Computed values

r²SCAN gives monoclinic Sm2SCl4 in C2/c a hole mass (along c) of 2.2 m_e, a hole mass (along b) of 3.2 m_e and a hole mass (normal to the bc plane) of 7.1 m_e.
r2SCAN with HSE06 band edges gives Cr on Ge's site in Cd2GeSiP4 in I-4 (in the growth that favours it most) a formation energy with Fermi level in mid gap of 1.21 eV.
r2SCAN+rVV10 predicts that trigonal HgRe2O8 in P-3 has a distance to the next valence band of 0.01 eV.
vdW-DF2 gives neutral Va_Pt (site 2 of 2) in orthorhombic RuPt4NiGe4 in Amm2 (calculated in a cell of 30 atoms) a density of states within about 0.4 eV of the Fermi level of 0.488 states/eV per atom.